DFT results

| Crystal | Space group | Method | Phonon-corrected volume V at 300 K from the r2SCAN meta-GGA [A^3/atom] |
|---|---|---|---|
| titanium niobium oxide TiNb3O6 | R-3, No. 148 | r2SCAN, at 300 K with vibrations | 13.17 |